Computed values

- Ba<sub>2</sub>Nb<sub>2</sub>O<sub>7</sub> [C2/m]: r2SCAN meta-GGA unit cell volume (Z = 2) 449.0 Å³